Simulation summary

[r2SCAN+rVV10] thallium titanium tungsten selenide Tl2TiW2Se6 (space group #189): unit cell volume (Z = 1) = 253.6 Å³
[GGA-PBEsol] LaSeF (space group #194): volume of the conventional unit cell = 122.9 Å³, number of formula units Z = 2, volume per atom = 20.49 Å³
[PBE+D4] AsBNP (space group #156): cell volume = 54.73 Å³, number of formula units Z = 1
[GGA-PBEsol] In4SnSb2Se (space group #42): volume of the conventional unit cell = 1077 Å³, number of atoms in the cell = 32, volume per atom = 33.66 Å³